Simulation summary

| Compound | Space group | Method | Remark | Result |
|---|---|---|---|---|
| PtMn<sub>3</sub>O<sub>8</sub> | No. 166 | r²SCAN+U+rVV10 | - | magnetic moment 9.0 μB/formula unit |
| TcMoTaHf<sub>3</sub>Ba<sub>6</sub>O<sub>18</sub> | No. 6 | r²SCAN | - | total magnetic moment 0.00 μB/formula unit |
| Th4C3Sb | R-3m | r²SCAN | - | total magnetic moment 0.00 μB/formula unit |
| VLaOSe<sub>2</sub> | No. 12 | r²SCAN+rVV10 | - | net magnetic moment 0.00 μB per formula unit |
| Sr5P2O2 | Ima2 | r²SCAN | - | total magnetic moment per formula unit 0.00 μ_B |
| Ni<sub>5</sub>Ge<sub>2</sub> | No. 185 | r²SCAN | - | total spin moment 0.00 μB per formula unit |
| FeAgO<sub>2</sub> | No. 15 | HSE06 | doubtful: the run may have ended in a false, metastable or unconverged electronic or spin state; other calculations of this phase find no net moment | total magnetic moment 1.0 μB per formula unit |
| PdTa<sub>18</sub>Ge<sub>11</sub> | No. 5 | r²SCAN | - | net magnetic moment 0.00 μB per formula unit |